r2SCAN gives Au₃V (I4/mmm) (remark: not the ground state) a magnetic moment of 2.65 μB per formula unit.